Computed values

AMSET without the carriers' screening of phonons (r2SCAN's bands fitted to HSE06's, with spin-orbit coupling) run on MgGe3Te4 in R3m, temperature: 600, bands: hse06, carriers: holes, doping: 19 finished: p-type Seebeck coefficient S (10¹⁹ cm⁻³, 600 K, AMSET) = 297 uV/K, maximum p-type power factor at 600 K from AMSET = 38.2 μW/(cm K²), maximum p-type power factor along the best axis at 600 K from AMSET = 42.5 μW/(cm K²), p-type power factor anisotropy at 600 K (AMSET, best-axis peak over worst-axis value at the same doping) = 1.4, ZT_max (p-type, T = 600 K, κph assumed) = 0.98
AMSET without the carriers' screening of phonons (r2SCAN's bands fitted to HSE06's, with spin-orbit coupling) run on Mg3HgTe4 in I-42m, temperature: 600, bands: hse06, carriers: holes, doping: 19 finished: p-type Seebeck coefficient S (10¹⁹ cm⁻³, 600 K, AMSET) = 422 uV/K, maximum p-type power factor at 600 K from AMSET = 8.1 μW/(cm K²), maximum p-type power factor along the best axis at 600 K from AMSET = 8.2 μW/(cm K²), p-type power factor anisotropy at 600 K (AMSET, best-axis peak over worst-axis value at the same doping) = 1.1, ZT_max (p-type, T = 600 K, κph assumed) = 0.37